First-principles data

## hexagonal Ti2TaB6 (P6/mmm)
MACE-MPA-0 (machine-learned potential) results
min. optical phonon freq. at Γ (imag. as negative): 209.4 cm^-1

## tetragonal ordered Zn0.4Cd0.6Te (I-4m2)
DFT-PBEsol results
min. optical phonon freq. at Γ (imag. as negative): 30.49 cm^-1

## cubic Sr6ZrO8 (Fm-3m), at 2 gigapascals
DFT-r2SCAN results
min. optical phonon freq. at Γ (imag. as negative): 72.81 cm^-1
orientation-averaged phonon thermal conductivity at 300 K: 6.109 W/(m K)
directionally averaged lattice thermal conductivity at 300 K without isotope scattering: 6.129 W/(m K)

## L12 TiIr3 (Pm-3m)
rev-vdW-DF2 results
min. optical phonon freq. at Γ (imag. as negative): 129.2 cm^-1

## monoclinic Y2AlInO6 (Cm), (100) plane strained biaxially by -2%
DFT-PBEsol results
min. optical phonon freq. at Γ (imag. as negative): 87.51 cm^-1

## GeS (Pmn21)
rVV10 results
min. optical phonon freq. at Γ (imag. as negative): 72.98 cm^-1

## Sc2HfCu (P4/mmm), +1% uniaxial strain along [001], other dimensions held
DFT-r2SCAN results
min. optical phonon freq. at Γ (imag. as negative): 101.3 cm^-1

## rock salt zirconium carbide (Fm-3m), (110) biaxial strain, ε∥ = +3%, ε⊥ = 0
DFT-PBEsol results
min. optical phonon freq. at Γ (imag. as negative): 360.1 cm^-1

## rhombohedral CuSnGe2O6 (R3)
rVV10 results
min. optical phonon freq. at Γ (imag. as negative): 87.88 cm^-1

## tetragonal Y2ZrC3 (I4/mmm)
DFT-PBEsol results
min. optical phonon freq. at Γ (imag. as negative): 141.1 cm^-1

## trigonal In3Al3Sb2As4 (P3m1), (11-20) plane strained biaxially by -3%
DFT-HSE06 results
min. optical phonon freq. at Γ (imag. as negative): 29.88 cm^-1

## tetragonal Ni2SnIn (P4/mmm)
optB88-vdW results
min. optical phonon freq. at Γ (imag. as negative): 36.07 cm^-1

## trigonal Hf2ZrSeTe5 (P3m1), at 2 gigapascals
rVV10 results
min. optical phonon freq. at Γ (imag. as negative): 23.33 cm^-1

## Mg2PtAl (P63/mmc)
DFT-HSE06 results
min. optical phonon freq. at Γ (imag. as negative): 74.25 cm^-1

## orthorhombic PbZnS2 (Pmn2_1), at 1 gigapascals
DFT-PBEsol results
min. optical phonon freq. at Γ (imag. as negative): 17.85 cm^-1

## monoclinic indium germanate
DFT-HSE06 results
remark: doubtful: the result may have an error that comes from the set-up or the analysis
min. optical phonon freq. at Γ (imag. as negative): 44.53 cm^-1